DFT results

- Ti2ZnIn [#123]: r²SCAN unit cell volume 68.25 Å³, number of formula units Z 1
- CrRh2Ni9 [#123]: HSE06 unit cell volume (12 atoms) 142.4 Å³, volume per atom 11.87 Å³
- ScGaO3 [#12]: MACE-MPA-0+D3(BJ) (machine-learned potential) unit cell volume (20 atoms) 238.1 Å³, volume per atom 11.90 Å³
- BaGeO2(OH)2 [Cc]: r²SCAN unit cell volume 417.6 Å³, number of formula units Z 4
- brucite-type manganese hydroxide: r2SCAN+rVV10 unit cell volume (Z = 1) 43.25 Å³
- LiHgSeH [#166]: HSE06 unit cell volume (hexagonal axes, 24 atoms) 449.4 Å³, volume per atom 18.73 Å³
- ZrNiCuAl [#164]: WC unit cell volume 117.7 Å³, number of atoms in the cell 8
- high-pressure clinoenstatite (magnesium metasilicate) [#15]: PBEsol unit cell volume (Z = 8) 405.9 Å³
- Cu2RhAl3 [#123]: PBEsol unit cell volume 78.17 Å³, number of atoms in the cell 6
- Hg2Mg5S7 [I-4m2]: r²SCAN unit cell volume (Z = 2) 660.9 Å³
- In2Al3GaAs6 [#5]: PET-MAD-S 1.6 (machine-learned potential) unit cell volume 591.0 Å³, number of atoms in the cell 24
- Cs2Tl3IBr4 [#8]: PBEsol unit cell volume (20 atoms) 824.3 Å³